## barium zinc oxide [P3121, no. 152]
AFQMC on cohesion (with the RPA's size correction) results
cohesive energy by AFQMC: 4.47 eV per atom
share of the cohesive energy that comes from correlation: 40 %

## Rb2 Te5 [C2/m, no. 12]
AFQMC on cohesion (with the RPA's size correction) results
cohesive energy by AFQMC: 2.526 eV per atom
share of the cohesive energy that comes from correlation: 62 %

## Ba1 Mg1 O2 [P3121, no. 152]
AFQMC on cohesion (with the RPA's size correction) results
cohesive energy by AFQMC: 5.081 eV per atom
share of the cohesive energy that comes from correlation: 35 %

## Ba2 O6 Te1 Zn1 [Fm-3m, no. 225]
AFQMC on cohesion (with the RPA's size correction) results
cohesive energy by AFQMC: 4.66 eV per atom
share of the cohesive energy that comes from correlation: 46.1 %

## BaZr(BO3)2 [R-3]
AFQMC on cohesion (with the RPA's size correction) results
cohesive energy by AFQMC: 6.87 eV per atom
share of the cohesive energy that comes from correlation: 28 %